Simulation summary

- barium manganese arsenide (BaMn2As2) (space group I4/mmm, No. 139): MACE-MPA-0 (machine-learned potential) (remark: not the ground state) volume of the conventional unit cell 204.7 Å³, number of atoms in the cell 10, volume per atom 20.47 Å³
- VMn (space group Pm-3m): r2SCAN unit cell volume (2 atoms) 23.54 Å³
- MgZn2 (space group C2/c): r2SCAN unit-cell volume (12 atoms) 195.0 Å³
- BaAs2O6 (space group C2/c, No. 15): r2SCAN volume of the conventional unit cell 513.4 Å³, number of formula units Z 4
- 2H-gallium monoarsenide: r2SCAN volume of the unit cell (Z = 2) 91.57 Å³
- Nb6C (space group P-1, No. 2): r2SCAN unit cell volume (Z = 10) 1148 Å³
- Sn2TaS6 (space group P-3m1, No. 164): LDA unit-cell volume (9 atoms) 182.3 Å³, volume per atom 20.26 Å³
- vacancy-ordered double perovskite rubidium hexachloropalladate(IV) (space group Fm-3m, No. 225): MACE-MPA-0 (machine-learned potential) cell volume V 1074 Å³, number of atoms in the cell 36
- RhMo2Ta3 (space group P4/mmm, No. 123): PBEsol unit cell volume (Z = 1) 97.01 Å³
- BaIr2Sb2 (space group P21/m): r2SCAN unit-cell volume 232.5 Å³, number of atoms in the cell 10, volume per atom 23.25 Å³
- Zn2Cu2Ba (space group C2/c, No. 15): r2SCAN cell volume V (Z = 4) 424.6 Å³
- rocksalt lead monoselenide: optB86b-vdW unit-cell volume 233.2 Å³, number of atoms in the cell 8
- Sr2IrPtC2 (space group Pmmm): MACE-MPA-0 (machine-learned potential) cell volume V 123.5 Å³, number of atoms in the cell 6, volume per atom 20.58 Å³
- AgYSe2 (space group P-3m1, No. 164): PBEsol volume of the conventional unit cell (4 atoms) 91.62 Å³, volume per atom 22.90 Å³
- Zr4AlC2As (space group P-6m2): HSE06 cell volume V 134.0 Å³, number of atoms in the cell 8
- Zn2SCl2 (space group P-3m1, No. 164): r2SCAN+D3(BJ) unit cell volume (Z = 1) 94.99 Å³
- L12 AgAu3: r2SCAN unit cell volume (4 atoms) 69.76 Å³
- VWAl (space group P3m1): LDA unit-cell volume 42.48 Å³, number of atoms in the cell 3, volume per atom 14.16 Å³
- PdWV6 (space group Fmmm, No. 69): MACE-MPA-0 (machine-learned potential) conventional cell volume 444.6 Å³, number of atoms in the cell 32
- orthorhombic SnPd: PBE volume of the conventional unit cell (8 atoms) 160.0 Å³
- Sn4CaTe5 (space group I4/m, No. 87): r2SCAN+rVV10 volume of the conventional unit cell (Z = 2) 639.2 Å³, volume per atom 31.96 Å³
- cobalt monoboride (CoB) (space group P63/mmc, No. 194): PBEsol cell volume (4 atoms) 31.79 Å³
- L12 Co3Ta (space group Pm-3m, No. 221): LDA cell volume (Z = 1) 45.10 Å³, volume per atom 11.28 Å³
- lutetium orthoaluminate (LuAlO3) (space group C2/m, No. 12): PBE conventional cell volume 234.3 Å³, number of atoms in the cell 20
- AlZn3La6 (space group P21/m, No. 11): r2SCAN unit cell volume 568.0 Å³, number of atoms in the cell 20, volume per atom 28.40 Å³
- Ga5AsSb4 (space group I-4m2, No. 119): PBEsol cell volume 546.4 Å³, number of formula units Z 2, volume per atom 27.32 Å³
- C-type scandium sesquioxide: PBE0 unit cell volume (80 atoms) 948.0 Å³
- cobalt phosphosulphide (CoPS) (space group Pmn21, No. 31): MACE-MPA-0 (machine-learned potential) volume of the unit cell 81.70 Å³, number of atoms in the cell 6
- BiBa2KO5 (space group Immm, No. 71): r2SCAN unit cell volume (Z = 2) 338.8 Å³
- CdZnS2 (space group Pm, No. 6): HSE06 volume of the unit cell (16 atoms) 361.4 Å³
- SnTaBa2O6 (space group Fm-3m, No. 225): MACE-MPA-0 (machine-learned potential) unit-cell volume 615.0 Å³, number of formula units Z 4
- YAuIn5 (space group P4/mmm): r2SCAN+SOC volume of the conventional unit cell 170.0 Å³, number of formula units Z 1